orthorhombic InS [No. 58], gallium incorporated on the sulfur sublattice (Ga<sub>S</sub>), site fraction 1/16 by PBEsol (remark: doubtful) => computed electronic gap between occupied and empty levels 0.000 eV
V<sub>3</sub>GaO<sub>8</sub> [No. 1] by HSE06 => computed electronic gap between occupied and empty levels 0.868 eV, maximum local spin moment 0.799 μ_B